crystal; symmetry; system; method; result
AgAl2V; P4/mmm, No. 123; -; DFT-PBEsol; "resistivity times mean free path, ρλ (in the basal plane) 15.75 10⁻¹⁶ Ω m²; resistivity times mean free path, ρλ (along c) 20.76 10⁻¹⁶ Ω m²; Poisson's ratio (Hill average) 0.307; longitudinal speed of sound in a polycrystal 5.907 km/s; transverse speed of sound in a polycrystal 3.116 km/s; elastic Debye temperature 421.2 K"
Ga2InZn; R-3m, No. 166; on the lattice of InGa2Al; DFT (r2SCAN); "resistivity times mean free path, ρλ (in the basal plane) 6.550 10⁻¹⁶ Ω m²; resistivity times mean free path, ρλ (along c) 6.569 10⁻¹⁶ Ω m²"